DFT results

DFT (r2SCAN) run on Cd3SeTe2 in P3m1 finished: conventional cell volume = 198.3 Å³, number of formula units Z = 1
WC run on Ba2LaTaO6 in C2/m finished: cell volume = 319.2 Å³, number of formula units Z = 2
r²SCAN+rVV10 run on AgAtCl2 in C2/m finished: cell volume (8 atoms) = 224.1 Å³
DFT (PBEsol) run on Hg4SeTe3 in R3m finished: cell volume V (hexagonal axes, 24 atoms) = 796.6 Å³
r²SCAN+SOC run on ZnHg3S3Te in Pmn21 finished: unit cell volume (16 atoms) = 418.1 Å³, volume per atom = 26.13 Å³
r²SCAN+U run on brannerite-type MgV2O6 in C2/m finished: unit cell volume (Z = 2) = 202.0 Å³
HISS run on Y2AgC in R-3m finished: cell volume V (hexagonal axes) = 255.9 Å³, number of formula units Z = 3
hybrid DFT (HSE06) run on Cs3Rb2AuSb2 in R-3m finished: conventional cell volume (hexagonal axes, Z = 3) = 1056 Å³
TPSS run on RuAu3 in Cmmm finished: cell volume = 131.8 Å³, number of atoms in the cell = 8, volume per atom = 16.47 Å³
MACE-MPA-0 (machine-learned potential) run on NiB in Pnma finished: cell volume V (8 atoms) = 63.51 Å³
DFT (PBEsol) run on WPtTe4 in P-3m1 finished: unit-cell volume (Z = 1) = 150.1 Å³, volume per atom = 25.02 Å³
Stillinger-Weber (force field) run on Cd2HgTe3 in Cmc21 finished: volume of the conventional unit cell = 813.3 Å³, number of formula units Z = 4